Simulation summary

r²SCAN gives tetragonal Cu3Te2 (P-421m) a wavelength at the reflectance minimum of 630 nm and a dip reflectivity R_dip of 22 %.
r²SCAN predicts that orthorhombic Rh6Al5Si (Immm) has a bare conduction-electron plasma energy Ep of 5.12 eV, a lowest unscreened intraband plasma energy over electric-field directions of 4.27 eV, an energy of the lowest-lying plasmon of 20.34 eV, a plasmonic quality factor −ε1/ε2 at 633 nm of 0.00, a solar absorptance of an opaque sample of 46 % and a luminous transmittance T_lum for a 10 nm thin film of 38 %.